CaCu2GaGe (space group No. 107) by HSE06 hybrid DFT -> calculated band gap 0.00 eV
Hf2Au3Li (space group No. 99), on the lattice of Hf2Au3Cu by HSE06 hybrid DFT -> calculated band gap 0.00 eV
CaNi3(P2O7)2 (space group No. 14) by HSE06 hybrid DFT -> calculated band gap 5.56 eV
(Ni0.75Zn0.25)2P2O7 (space group No. 12), configurationally random alloy by HSE06 hybrid DFT -> calculated band gap 5.07 eV
Li4BaB2N4 (space group P-1) by HSE06 hybrid DFT -> calculated band gap 4.28 eV
YSe (space group No. 187) by HSE06 hybrid DFT -> calculated band gap 0.00 eV; vs experiment: YSe (Fm-3m): band gap = 0 eV (a metal, no gap)
SrCaHf2N4 (space group No. 99), +0.8% biaxial strain in the (001) plane by LC-ωPBE -> calculated band gap 7.66 eV
AgAl(S0.896Se0.104)2 (space group No. 122), configurationally random alloy by HSE06 hybrid DFT -> calculated band gap 2.99 eV
Y8GeSe3S4 (space group No. 166) by HSE06 hybrid DFT -> calculated band gap 0.00 eV
Ru3IrGa4 (space group No. 229) by HLE17 -> calculated band gap 0.00 eV
CsAgInF6 (space group No. 74) by HSE06 hybrid DFT -> calculated band gap 2.61 eV
Ti3Ru (space group No. 123) by HSE06 hybrid DFT -> calculated band gap 0.00 eV
Ba6Mg11F34 (space group No. 2) by HSE06 hybrid DFT -> calculated band gap 9.04 eV
Rb2PtAs2 (space group No. 63) by HSE06 hybrid DFT -> calculated band gap 1.17 eV
Au2CdSiS2Se2 (space group No. 5) by DD-PBE0 -> calculated band gap 1.39 eV
AgGe2O2(AsO4) (space group C2/c) by HSE06 hybrid DFT -> calculated band gap 3.86 eV
BaGe4O9 (space group No. 5), no spin by r2SCAN meta-GGA -> calculated band gap 3.71 eV
Ca4MnCoTa2O12 (space group P-1) by DFT (PBEsol) -> calculated band gap 0.00 eV
NiPd2Sn8 (space group No. 2) by r2SCAN meta-GGA -> calculated band gap 0.00 eV
SnGe3Se4 (space group No. 156) by DFT-LDA (remark: doubtful: the gap is so narrow that the bands may be crossed or inverted) -> calculated band gap 0.03 eV
KMnGeF5 (space group No. 15) by HSE06 hybrid DFT -> calculated band gap 4.84 eV
Cs2TlNbS4 (space group No. 12) by HSE06 hybrid DFT -> calculated band gap 3.11 eV
Pd2AuCuSn4, (10-10) film, about 11 Å thick, with In for the outermost Sn by optPBE-vdW -> calculated band gap 0.00 eV
CsCd4P3 (space group No. 123) by HSE06 hybrid DFT -> calculated band gap 1.20 eV
HfVRhAl (space group No. 216) by r2SCAN meta-GGA -> calculated band gap 0.54 eV
Co2NiIr3 (space group No. 65) by r2SCAN meta-GGA -> calculated band gap 0.00 eV
double perovskite Sr2CoNbO6 (space group No. 225) by LAK -> calculated band gap 1.92 eV
C9H9N3O4 (space group No. 2) by HSE06 hybrid DFT -> calculated band gap 5.01 eV
Mn(PO4)F (space group No. 14) by HSE06 hybrid DFT -> calculated band gap 2.38 eV
YHBr2 (space group No. 160) by HSE06 hybrid DFT -> calculated band gap 4.58 eV
In5Al3As5Sb3 (space group No. 160), on the lattice of In5Ga3As5Sb3 by r2SCAN meta-GGA -> calculated band gap 0.00 eV
CSe2 (space group No. 136), started as P41212 by M06-2X (remark: doubtful: differences from other cells or methods may come from unequal k-meshes, smearings or other settings) -> calculated band gap 4.58 eV